First-principles data

Q: What does r2SCAN+rVV10 give for BaSiP2 (space group No. 122)?
A: The elastic constant (C11) is 131 GPa, the elastic constant (C12) is 57.1 GPa, the elastic constant (C13) is 35.5 GPa, the elastic constant (C33) is 65.8 GPa, the elastic constant (C44) is 31.1 GPa and the elastic constant (C66) is 38.6 GPa.

Q: What does r2SCAN meta-GGA give for NiPt2Si4 (space group No. 166)?
A: The elastic constant (C11) is 229 GPa, the elastic constant (C12) is 169 GPa, the elastic constant (C13) is 105 GPa, the elastic constant (C33) is 372 GPa, the elastic constant (C44) is 54.2 GPa and the elastic constant (C14) is 15.8 GPa.

Q: What does r2SCAN meta-GGA give for Sc3RuAu2 (space group P4/mmm)?
A: The elastic constant (C11) is 195 GPa, the elastic constant (C12) is 89.7 GPa, the elastic constant (C13) is 101 GPa, the elastic constant (C33) is 169 GPa, the elastic constant (C44) is 47.1 GPa and the elastic constant (C66) is 47.2 GPa.

Q: What does r2SCAN meta-GGA give for Ba2(TeO2)(TeO3) (space group No. 6)?
A: The elastic constant (C11) is 84.0 GPa, the elastic constant (C12) is 41.8 GPa, the elastic constant (C13) is 24.2 GPa, the elastic constant (C22) is 87.7 GPa, the elastic constant (C23) is 23.4 GPa and the elastic constant (C33) is 65.6 GPa.

Q: What does r2SCAN+U give for Ca5Co2Sc2O12 (space group C2)?
A: The elastic constant (C11) is 201 GPa, the elastic constant (C12) is 70.3 GPa, the elastic constant (C13) is 90.4 GPa, the elastic constant (C22) is 189 GPa, the elastic constant (C23) is 69.6 GPa and the elastic constant (C33) is 233 GPa.

Task: estimate the r2SCAN meta-GGA result for Y3Se2S (space group No. 164).
Answer: elastic constant (C11) 140 GPa, elastic constant (C12) 49.7 GPa, elastic constant (C13) 75.9 GPa, elastic constant (C33) 114 GPa, elastic constant (C44) 69.8 GPa and elastic constant (C14) 35.3 GPa

Task: estimate the r2SCAN meta-GGA result for ScNiC (space group P42/mmc).
Answer: elastic constant (C11) 412 GPa, elastic constant (C12) 87.9 GPa, elastic constant (C13) 71.7 GPa, elastic constant (C33) 228 GPa, elastic constant (C44) 56.0 GPa and elastic constant (C66) 45.0 GPa

Task: estimate the r2SCAN meta-GGA result for Mg2SnN (space group No. 194).
Answer: elastic constant (C11) 176 GPa, elastic constant (C12) 73.4 GPa, elastic constant (C13) 13.6 GPa, elastic constant (C33) 130 GPa and elastic constant (C44) 8.1 GPa